Within r²SCAN, Na3GaP2 [Ibam] is found to have a mean Bader basin volume (Na) of 10.9 Å³, a mean Bader basin volume (Ga) of 15.1 Å³ and a mean Bader basin volume (P) of 43.8 Å³.
Hf2WO4(PO4)2 [Pbcn] was studied in r²SCAN, where its mean Bader basin volume (Hf) equals 10.0 Å³, its mean Bader basin volume (W) equals 12.1 Å³, its mean Bader basin volume (P) equals 2.7 Å³ and its mean Bader basin volume (O) equals 17.7 Å³.
Within r2SCAN+rVV10, RbNaLaBr5 [C2/c] is found to have a mean Bader basin volume (Rb) of 30.9 Å³, a mean Bader basin volume (Na) of 10.6 Å³, a mean Bader basin volume (La) of 21.8 Å³ and a mean Bader basin volume (Br) of 45.9 Å³.
LaFeC2 [P4_1] was studied in r²SCAN, where its mean Bader basin volume (La) equals 19.6 Å³, its mean Bader basin volume (Fe) equals 13.2 Å³ and its mean Bader basin volume (C) equals 11.5 Å³.